{"formula": "Mg₂CdZnO₄", "sg": "P3m1", "xc": "DFT (r2SCAN)", "remark": "without LO-TO splitting", "maximum zone-center phonon frequency (no LO-TO splitting) [1/cm]": 628}
{"formula": "Bi₂TeO₆", "sg": "P2₁/c", "xc": "DFT (r2SCAN)", "average on-site harmonic force constant for bismuth [N/m]": 214, "average on-site harmonic force constant for tellurium [N/m]": 734, "average on-site harmonic force constant for oxygen [N/m]": 204}
{"formula": "(H3O)(HF)3F", "sg": "P-1", "xc": "r²SCAN+rVV10", "average on-site harmonic force constant for oxygen [N/m]": 719, "average on-site harmonic force constant for hydrogen [N/m]": 201, "average on-site harmonic force constant for fluorine [N/m]": 206}
{"formula": "thortveitite-structured Y₂Si₂O₇ (111)–TiN (001) interface", "xc": "r²SCAN+rVV10 with HSE06 band edges", "electron barrier height [eV]": 1.70}
{"formula": "TeSe5", "sg": "C2", "case": "P on Se's site, site 2b at 0 0.95 0.5, in the growth that favours it most", "xc": "r²SCAN+rVV10 with HSE06 band edges", "E_form (EF at midgap) [eV]": 0.79}
{"formula": "Rb₂CeS₃ (110) surface", "sg": "C2/m", "xc": "r²SCAN+rVV10", "γ_surf [J m-2]": 0.51}
{"formula": "LuScN₂", "sg": "R-3m", "xc": "hybrid DFT (HSE06)", "computed bandgap energy [eV]": 0.84}
{"formula": "CrMn₂Pd", "sg": "Fm-3m", "xc": "DFT-PBEsol", "remark": "doubtful: the cell is unstable against strain in DFT", "c11 [GPa]": 73.20, "c12 [GPa]": 130.3, "c44 [GPa]": 82.09}
{"formula": "MgMn₄Se₂Te₃", "sg": "I-4m2", "xc": "MACE-MPA-0 (machine-learned potential)", "shear modulus (VRH average) [GPa]": 13.32, "E_Hill [GPa]": 36.05, "c11 [GPa]": 64.18, "c12 [GPa]": 24.20, "c13 [GPa]": 34.25, "c33 [GPa]": 55.65}
{"formula": "monolayer SbI₃ stacked on monolayer In2Se3-oct", "xc": "r²SCAN+rVV10 with HSE06 band edges", "band offset CBM(top layer) − CBM(bottom layer) [eV]": 1.30}
{"formula": "Mg₃Au₂Ge", "sg": "P4/mmm", "xc": "DFT (r2SCAN)", "principal EFG component Vzz at the Ge site [×10²¹ V/m²]": -2.12, "electric field gradient asymmetry η at the germanium nucleus": 0.00, "Ge NQCC (absolute value) [MHz]": 10.1, "highest nuclear quadrupole resonance frequency of germanium [MHz]": 1.68}
{"formula": "Ti₁₀Cr₂Mn₅C₂", "sg": "I4/mmm", "xc": "DFT (r2SCAN)", "volumetric mass density [g/cc]": 5.68, "E_hull (compound itself excluded from the hull) [meV/atom]": 38, "cohesive energy of the solid [eV per atom]": 4.75, "DOS at the Fermi level [per eV per atom]": 0.79}